Simulation summary

| Formula | Space group | Method | Result |
|---|---|---|---|
| Cd5O6Zn | C2/m, no. 12 | DFT-r2SCAN | n-type DOS effective mass 0.15 m0; N_c at 300 K 1.5e+18 per cm³; E_CB2 − E_CB1 4.77 eV; effective hole mass 1.1 m0; m*_DOS,h 5.9 m0; effective density of states in the valence band at 300 K 3.6e+20 per cm³ |
| C2H10Cr2N2O7 | C2/c | r2SCAN+U+rVV10 | n-type DOS effective mass 12 m0; N_c at 300 K 9.8e+20 per cm³; E_CB2 − E_CB1 0.00 eV; effective hole mass 9.3 m0; m*_DOS,h 9.6 m0; effective density of states in the valence band at 300 K 7.5e+20 per cm³ |
| Li2PbPd2Sc2Sn | P-4m2, no. 115 | DFT-r2SCAN | n-type DOS effective mass 4.1 m0; N_c at 300 K 2.1e+20 per cm³; E_CB2 − E_CB1 0.00 eV; effective hole mass 0.36 m0; m*_DOS,h 2.0 m0; effective density of states in the valence band at 300 K 6.8e+19 per cm³ |
| ordered K1.5Na0.5CeS3 | C2/m, no. 12 | r2SCAN+rVV10 | n-type DOS effective mass 25 m0; N_c at 300 K 3.2e+21 per cm³; E_CB2 − E_CB1 0.00 eV; effective hole mass 4.1 m0; m*_DOS,h 13 m0; effective density of states in the valence band at 300 K 1.2e+21 per cm³ |
| C36H34N2NiO6 | P-1, no. 2 | r2SCAN+rVV10 | n-type DOS effective mass 2.5 m0; N_c at 300 K 1e+20 per cm³; energy distance to the next-lowest conduction band with the same spin orientation 0.69 eV; absolute energy difference between the majority- and minority-spin conduction band edges 0.00 eV; effective hole mass 13 m0; m*_DOS,h 7.5 m0 |
| Br8Co2RbSr | P-1, no. 2 | r2SCAN+U+rVV10 | n-type DOS effective mass 8.3 m0; N_c at 300 K 6e+20 per cm³; energy distance to the next-lowest conduction band with the same spin orientation 2.49 eV; effective hole mass 4.1 m0; m*_DOS,h 5.4 m0; effective density of states in the valence band at 300 K 3.1e+20 per cm³ |
| BiGeInO5 | C2/c, no. 15 | DFT-r2SCAN | n-type DOS effective mass 2.6 m0; N_c at 300 K 1e+20 per cm³; E_CB2 − E_CB1 1.05 eV; effective hole mass 2.7 m0; m*_DOS,h 7.1 m0; effective density of states in the valence band at 300 K 4.7e+20 per cm³ |
| BaI5NbO16 | Cc, no. 9 | DFT-r2SCAN | n-type DOS effective mass 7.8 m0; N_c at 300 K 5.5e+20 per cm³; E_CB2 − E_CB1 0.00 eV; effective hole mass 6.4 m0; m*_DOS,h 9.1 m0; effective density of states in the valence band at 300 K 6.9e+20 per cm³ |
| CsCuS2SeZr | Cmcm, no. 63 | r2SCAN+rVV10 | n-type DOS effective mass 2.4 m0; N_c at 300 K 9.2e+19 per cm³; E_CB2 − E_CB1 0.00 eV; effective hole mass 0.54 m0; m*_DOS,h 1.1 m0; effective density of states in the valence band at 300 K 2.9e+19 per cm³ |
| CoCuF6Pb | C2/c, no. 15 | r2SCAN+U | n-type DOS effective mass 30 m0; N_c at 300 K 4e+21 per cm³; energy distance to the next-lowest conduction band with the same spin orientation 0.00 eV; effective hole mass 29 m0; m*_DOS,h 15 m0; effective density of states in the valence band at 300 K 1.4e+21 per cm³ |
| Cl3FeH4N | P1, no. 1 | r2SCAN+U+rVV10 | n-type DOS effective mass 19 m0; N_c at 300 K 2.1e+21 per cm³; energy distance to the next-lowest conduction band with the same spin orientation 0.06 eV; effective hole mass 7.7 m0; m*_DOS,h 8.1 m0; effective density of states in the valence band at 300 K 5.8e+20 per cm³ |
| argyrodite Ag9GaSe6 | P213, no. 198 | DFT-r2SCAN | n-type DOS effective mass 0.078 m0; N_c at 300 K 5.5e+17 per cm³; E_CB2 − E_CB1 1.81 eV; effective hole mass 2.5 m0; m*_DOS,h 3.4 m0; effective density of states in the valence band at 300 K 1.6e+20 per cm³ |